According to r2SCAN, ZnGa (Cmcm) has a density of states at the Fermi level of 0.27 per eV per atom.